DFT-r2SCAN gives Au1 Mg2 Sn1 Sr1 (I4mm) an interband ε2 (0.5 eV) of 32, an interband ε2 (0.75 eV) of 14, an interband ε2 (1 eV) of 9.8, an interband ε2 (1.25 eV) of 12, an interband ε2 (1.5 eV) of 18 and an interband ε2 (2 eV) of 23.

DFT-r2SCAN predicts that P1 Sc1 (P63/mmc) has a density of states within about 0.2 eV of the Fermi level of 0.117 states/eV per atom.